Computed values

DFT (r2SCAN) gives CuAu2ZnGa (space group P21/m, monoclinic) an interband ε_2 at 3 eV of 9.9 and an interband ε_2 at 5 eV of 4.6. DFT (r2SCAN) gives YMgCu2Si2 (space group P-3m1, trigonal) an interband ε_2 at 0.5 eV of 33, an interband ε_2 at 0.75 eV of 18, an interband ε_2 at 1 eV of 13, an interband ε_2 at 1.25 eV of 13, an interband ε_2 at 1.5 eV of 15 and an interband ε_2 at 2 eV of 15. DFT (r2SCAN) predicts that ordered RuGe0.2Si0.8 (space group P4/mmm, tetragonal) has an interband ε_2 at 0.5 eV of 33, an interband ε_2 at 0.75 eV of 17, an interband ε_2 at 1 eV of 9.8, an interband ε_2 at 1.25 eV of 8.4, an interband ε_2 at 1.5 eV of 9.7 and an interband ε_2 at 2 eV of 12. DFT (r2SCAN) gives Sc8SiSe4S3 (space group R-3m) an interband ε_2 at 0.5 eV of 30, an interband ε_2 at 0.75 eV of 7.7, an interband ε_2 at 1 eV of 10, an interband ε_2 at 1.25 eV of 16, an interband ε_2 at 1.5 eV of 7.5 and an interband ε_2 at 2 eV of 5.9. DFT (r2SCAN) predicts that CaScPd2Al4 (space group Amm2, orthorhombic) has an interband ε_2 at 0.5 eV of 67, an interband ε_2 at 0.75 eV of 39, an interband ε_2 at 1 eV of 27, an interband ε_2 at 1.25 eV of 25, an interband ε_2 at 1.5 eV of 19 and an interband ε_2 at 2 eV of 17. DFT (r2SCAN) predicts that Sc4Au3Al (space group R-3m) has an interband ε_2 at 3 eV of 11 and an interband ε_2 at 5 eV of 7.4. DFT (r2SCAN) gives NiRhPt2 (space group P4/mmm) an interband ε_2 at 3 eV of 14 and an interband ε_2 at 5 eV of 5.1. DFT (r2SCAN) gives La3Ga3Ge2 (space group Cmcm) an interband ε_2 at 3 eV of 16 and an interband ε_2 at 5 eV of 8.1.